First-principles data

According to DFT-r2SCAN, a neutral Ni vacancy in Ni3PdSi4 (P21/m) (site 2e at 0.51 0.25 0.9, Ni-rich) has an E_f of 1.86 eV.